First-principles data

MgCd2Se2S in Cmc2_1, orthorhombic, N incorporated on the S sublattice, optimal growth conditions for forming the defect | r²SCAN+rVV10 with HSE06 band edges (remark: further charges may be stable) | formation energy with Fermi level at valence band top (charge 0): 2.77 eV | formation energy with Fermi level at valence band top (charge -1): 3.37 eV
MgGeN2 (magnesium germanium nitride) in Cm, monoclinic, Ce incorporated on the Mg sublattice, 2a site (0.25, 0, 0.75), in equilibrium with the host's decomposition products | r²SCAN with HSE06 band edges (remark: further charges may be stable) | formation energy with Fermi level at valence band top (charge +2): -0.34 eV | formation energy with Fermi level at valence band top (charge +1): 0.84 eV
AgCuHgSiSe4 in I-4, tetragonal, Ag-on-Hg antisite defect, optimal growth conditions for forming the defect | r²SCAN with HSE06 band edges | formation energy with Fermi level at valence band top (charge 0): 0.71 eV | formation energy with Fermi level at valence band top (charge -1): 0.75 eV
NaLaGa4S8 in Fddd, orthorhombic, Ga-on-La antisite defect, 8b site (0.12, 0.12, 0.62), under growth conditions most favorable to the defect | r²SCAN with HSE06 band edges (remark: further charges may be stable) | formation energy with Fermi level at valence band top (charge +4): 0.09 eV | formation energy with Fermi level at valence band top (charge +2): 0.59 eV | formation energy with Fermi level at valence band top (charge 0): 2.40 eV | formation energy with Fermi level at valence band top (charge -1): 4.16 eV | formation energy with Fermi level at valence band top (charge -2): 5.97 eV
Te2O5 in P21, F on O's site, site 2a at 0.12 0.35 0.49, in equilibrium with the phases into which the crystal would decompose | r²SCAN with HSE06 band edges | formation energy with Fermi level at valence band top (charge +1): -1.58 eV | formation energy with Fermi level at valence band top (charge -1): 3.63 eV
spinel ZnSc2O4, Cl incorporated on the O sublattice, optimal growth conditions for forming the defect | r²SCAN with HSE06 band edges (remark: further charges may be stable) | formation energy with Fermi level at valence band top (charge +1): -1.77 eV | formation energy with Fermi level at valence band top (charge 0): 3.08 eV
ZnSnSb2 (zinc tin antimonide) in I-42d, tetragonal, Zn vacancy, optimal growth conditions for forming the defect | r²SCAN+rVV10 with HSE06 band edges (remark: further charges may be stable) | formation energy with Fermi level at valence band top (charge 0): 1.36 eV | formation energy with Fermi level at valence band top (charge -2): 1.55 eV
Ruddlesden-Popper Ba2ZrO4, Tm incorporated on the Ba sublattice, optimal growth conditions for forming the defect | r²SCAN with HSE06 band edges (remark: further charges may be stable) | formation energy with Fermi level at valence band top (charge +1): -2.14 eV | formation energy with Fermi level at valence band top (charge 0): 2.46 eV